DFT results

compound, space group, functional, conventional cell volume (16 atoms) [Å³]
AlMn3Ni4, Im-3m, r2SCAN, 196.7